r²SCAN gives Cu4Hg2SnGeSe8 (Amm2, no. 38) (strained +0.75% in shear between [010] and [100]) (remark: doubtful: the differences between the cells may be largely numerical noise or rounding) a shortest distance from Se to its first shell of neighbours of 2.408 Å.